Computed values

At the optB88-vdW level, MgLaSn2 (P4/mmm) shows an electronic DOS in a window of about ±0.2 eV centered on the Fermi energy of 0.558 states/eV per atom.
According to HSE, C11H13CuN5O4 (P-1) has a theoretical min. direct gap of 3.15 eV.